DFT results

cubic TbHg(111) on top of apatite Ca₅P₃O₁₂F(0001)
functional: r2SCAN+rVV10
shortest interatomic distance across the interface: 2.26 Å
interface dipole barrier: 0.72 eV

orthorhombic Pt₃Ge₂(001) on top of monoclinic ScTaO₄(111̄)
functional: r2SCAN+rVV10
shortest interatomic distance across the interface: 1.81 Å
interface dipole barrier: 0.37 eV

C2/m TiO(20-1) on F-43m ZnTe(110)
functional: r2SCAN+rVV10
shortest interatomic distance across the interface: 2.75 Å
interface dipole barrier: -1.02 eV

monoclinic TaTe₂(201̄) on top of tetragonal Cu₂WS₄(001)
functional: r2SCAN+rVV10
shortest interatomic distance across the interface: 3.48 Å
interface dipole barrier: -0.05 eV